1. Ac2Ni2Se (space group R-3m): r2SCAN+rVV10 ρλ along the worst axis 24.8 ×10⁻¹⁶ Ω m², degree of transport spin polarisation -1 %
2. Ti2Mn2Ir2GaGe (space group P-4m2): r2SCAN D(EF) 0.68 per eV per atom
3. NaCaNpCl6 (space group P-31c): r2SCAN+U average net Bader charge per Na atom 0.90 e, average net Bader charge per Ca atom 1.60 e, average net Bader charge per Np atom 2.12 e, average net Bader charge per Cl atom -0.77 e
4. BaAg4Ga2 (space group Cmmm): r2SCAN Re(ε) at 633 nm -5.6, ε2 at 633 nm 16
5. Cu2CoSiO5 (space group C2/m), evaluated at temperature T = 300 K: r2SCAN+U median group velocity vg of the heat carriers in the most thermally resistive direction 2.2 km/s, median relaxation time of heat-carrying phonons along the lowest-κ direction 14 ps
6. Cu2InAlS4 (space group I-42m), (100) surface, ending in 2 S over Cu2InAl: r2SCAN shift of the outer S atoms toward the vacuum, relative to the slab midplane -0.10 Å
7. HfMoSn2S8 (space group C2/m), (010) in-plane biaxial strain of +0.75%: HSE06 density of electronic states g(E) within roughly 0.4 eV on either side of the Fermi level 0.212 states/eV per atom, strain energy Es 0.710 meV atom⁻¹, mean in-plane stress σ∥ (positive = tensile) 0.710 GPa
8. LiNiBe4 (space group F-43m): anisotropic Eliashberg theory in r2SCAN r2SCAN superconducting critical temperature from the anisotropic Eliashberg equations with any spin–orbit coupling (SOC) correction applied 3.7 K
9. TlMo3Se3 (space group P63/m): r2SCAN imaginary part of the interband dielectric function at 3 eV 14, imaginary part of the interband dielectric function at 5 eV 14
10. CaAl2Se4 (space group I-4): derived from HSE06, and from the study of self-trapping (r2SCAN+rVV10, with the carrier's self-interaction removed), with any spin-orbit correction calculated conduction band minimum relative to the small hole polaron level, with any spin-orbit correction to Eg 2.84 eV
11. Mg2AuCu (space group Fm-3m): MACE-MPA-0 (machine-learned potential) (remark: without LO-TO splitting) highest phonon wavenumber at q = 0 (without LO–TO splitting) 255 cm^-1
12. Rh2As (space group Fm-3m), (110) surface, ending in Rh2As over Rh2As: r2SCAN tensile surface stress τ averaged over in-plane directions 2.2 N/m
13. ordered Ga0.2Al0.8P (space group I-4m2): WC hole conductivity effective mass (directional harmonic mean) 0.319 m0
14. MgNiF5 (space group C2/c): r2SCAN+U antiferromagnetic transition temperature 15 K, T_MFA 101 K, Curie–Weiss temperature -97 K
15. RhPdCu3 (space group Cm): r2SCAN imaginary part of the interband dielectric function at 0.5 eV 128, imaginary part of the interband dielectric function at 0.75 eV 79, imaginary part of the interband dielectric function at 1 eV 60, imaginary part of the interband dielectric function at 1.25 eV 45, imaginary part of the interband dielectric function at 1.5 eV 32, imaginary part of the interband dielectric function at 2 eV 20
16. Ba4Ag3Al (space group Pmm2): r2SCAN L* 76, a* 2, CIE b* 11, metric chroma C*ab 12
17. Sc4TaNb3O16 (space group Pmm2): r2SCAN ε∞ 5.09, lowest Γ-point optical vibrational wavenumber 54 cm^-1, highest zone-centre vibrational frequency including the LO shift 834 cm^-1, average frequency of the IR-active modes 104 cm^-1
18. KCuCm2Se4 (space group Cmcm): r2SCAN+rVV10 E above hull 0.0 meV atom⁻¹, E_coh per atom 4.69 eV per atom, calculated density 7.21 g/cm^3, total moment μ_tot 0.00 μB per formula unit, ΔHf (incl. SOC) -1.654 eV per atom
19. 4H-silicon carbide, n-type conduction: r2SCAN+SOC thermopower S with 1e+18 carriers/cm³ at 600 K -571 μV/K, thermopower S with 1e+19 carriers/cm³ at 600 K -375 μV/K, thermopower S with 1e+20 carriers/cm³ at 600 K -198 μV/K, thermopower S with 1e+21 carriers/cm³ at 600 K -83 μV/K
20. Ba2MgS3 (space group Pnma): an estimate of Ce³⁺'s light (r2SCAN+U ΔSCF and a learned potential's force constants, scaled to measurement) estimated Ce³⁺ 5d→4f emission energy 2.87 eV
21. Sr4Al2C (space group I41/amd): r2SCAN enthalpy of formation 0.12 eV per atom
22. SrCa5O6 (space group C2/m), substitutional iron on the calcium site, 4h site at (0, 0.17, 0.5), under the most favorable growth conditions for the defect: r2SCAN with HSE06 band edges defect formation energy with EF halfway between the VBM and CBM 1.25 eV
23. crystalline Mo3NbN4 on amorphous HfSiO4: r2SCAN (remark: a learned potential made the glass) work function of the metal surface exposed by separating the interface 3.467 eV, work of separation with slabs frozen at the interface geometry 1.168 J/m^2
24. ordered Pt3Si0.5Ge1.5 (space group C2/m), ε = +1.6% along [100], all other strain components zero: PET-OMAD-S (machine-learned potential) frequency of the lowest Γ-point optical mode (negative values denote imaginary frequencies) 52.41 cm^-1